r2SCAN gives Th2N2S in P-3m1 a nearest-neighbour bond length d(Th–N) of 2.38 Å and a nearest-neighbour bond length d(Th–S) of 3.07 Å.
r2SCAN gives monoclinic La-Pt-Ag compound La2PtAg in P21/m, No. 11 a distance between nearest silver atoms of 2.92 Å and a nearest-neighbour bond length d(La–Pt) of 3.02 Å.